## tetragonal Os$_{16}$CsSi$_{14}$Sb$_{2}$ in P4/mmm, tetragonal
r2SCAN results
weighted surface energy γ̄ (Wulff shape): 0.61 J m⁻²
area fraction of the dominant facet family in the Wulff shape: 77 %
flatness of the Wulff polyhedron: 6.5
degree of elongation of the equilibrium particle shape: 1
Wulff shape sphericity Ψ: 0.54
E$_{f}$ of a 5 nm nanoparticle: -0.172 eV atom⁻¹

## ScGe2BiTe5 in P3m1
r2SCAN+rVV10 results
cell volume per atom: 29.7 Å³/atom

## orthorhombic SnNiTe in Pca2$_{1}$, orthorhombic
HSE06 results
calculated VBM–CBM gap: 0.00 eV

## orthorhombic CaSr$_{3}$Sb$_{2}$ in Immm, orthorhombic
r2SCAN+rVV10 results
number of interstitial electrons per formula unit: 0.73

## (011)-oriented monoclinic PdNiSi$_{2}$ surface in P2$_{1}$/m, monoclinic
r2SCAN results
r2SCAN-calculated hydrogen adsorption energy ΔE_H: -0.741 eV
ΔE_CO* (r2SCAN): -0.78 eV
r²SCAN adsorption energy difference ΔE_H − ΔE_CO: 0.03 eV

## BaScNi2Si2 in P4mm
PBEsol results
minimum optical phonon frequency ω$_{min}$ at the Γ point (imaginary modes negative): 98.49 1/cm
phonon contribution to the basal-plane electrical resistivity at room temperature: 40.67 μΩ·cm
phonon-limited electrical resistivity ρ$_{c}$ at room temperature: 197.2 μΩ·cm
λ: 0.452
electronic MFP λ$_{e}$ (T = 300 K): 3.144 nm

## ScHf4NbSi4 in P4/m
r2SCAN results
shear modulus G: 101 GPa
Young's modulus: 248 GPa
Poisson's ratio ν: 0.22
density ρ: 9.04 g/cm^3
bulk modulus −V(∂P/∂V): 148 GPa
Ranganathan–Ostoja-Starzewski anisotropy index: 0.23

## ZrTa2Tc3 in P4/mmm
r2SCAN results
Zr 4d projected DOS at the Fermi level (states/eV per Zr atom): 0.21
Ta 5d projected DOS at the Fermi level (states/eV per Ta atom): 0.19
Tc 4d projected DOS at the Fermi level (states/eV per Tc atom): 0.56

## orthorhombic Mg$_{3}$TiO$_{8}$B$_{2}$ in Pmc2$_{1}$, orthorhombic
r2SCAN results
cell volume per atom: 9.6 Å³/atom

## Sr5Ag2Zn in I4/mcm
r2SCAN results
formation energy from the elements: -0.19 eV atom⁻¹

## (012)-oriented orthorhombic Ag$_{2}$BaSe$_{2}$ surface in Pnma, orthorhombic
r2SCAN+rVV10 results
surface formation energy: 0.67 J m⁻²

## Rb2NbCl4F2 in C2/m
r2SCAN+rVV10 results
net spin moment: 0.00 Bohr magnetons per atom

## tetragonal Zn$_{2}$ScGe in P4/mmm, tetragonal
r2SCAN results
unscreened Drude plasma energy: 6.05 eV
minimum unscreened plasma energy over polarizations: 5.52 eV
lowest volume plasmon energy E$_{p}$: 14.97 eV
−ε$_{1}$/ε$_{2}$ at 633 nm: 0.10
α$_{s}$ (opaque sample): 36 %
visible light transmittance of a 10 nm film: 13 %

## rock-salt CdO(100) with a hexagonal Ru(0001) overlayer
r2SCAN+rVV10 results
remark: this method failed a lab check: work of separation
ideal work of separation: 1.90 J m⁻²

## fluorite-type Al$_{2}$Pt, substitutional Mg on the Pt site, 1/8 substitution
HSE06 results
electronic DOS in a window of about ±0.4 eV centered on the Fermi energy: 0.339 states/eV per atom

## trigonal Ga$_{2}$Ba$_{3}$Ge$_{4}$O$_{14}$ in P321, trigonal
r2SCAN results
E$_{hull}$: 14 meV per atom
energy of cohesion: 5.24 eV atom⁻¹
density ρ: 5.50 g/cm^3